First-principles data

HSE06+SOC run on beta′-Mg9Si5, free holes finished: highest power factor over relaxation time (with a coefficient of at least 100 microvolt per K, 300 K) = 4.8 ×10¹⁰ W/(m K² s), highest power factor over relaxation time (with a coefficient of at least 100 microvolt per K, 600 K) = 44 ×10¹⁰ W/(m K² s)